r2SCAN+rVV10 gives C$_{12}$H$_{19}$NO$_7$ in P2$_1$, monoclinic a nearest-neighbour H–O distance of 0.98 Å, a nearest-neighbour H–N distance of 1.01 Å, a nearest-neighbour C–H distance of 1.08 Å and a nearest-neighbour C–O distance of 1.21 Å. r2SCAN+U gives SrCu$_2$GaF$_8$ in P$\bar{1}$, triclinic an absolute value of the nuclear quadrupole coupling constant of copper of 30.2 MHz, a highest-frequency Cu NQR line of 16.7 MHz, a gallium electric field gradient (V$_{zz}$) of -2.43 ×10²¹ V/m², a quadrupole asymmetry parameter for gallium of 0.95, an absolute value of the nuclear quadrupole coupling constant of gallium of 10.0 MHz and a highest-frequency Ga NQR line of 5.71 MHz.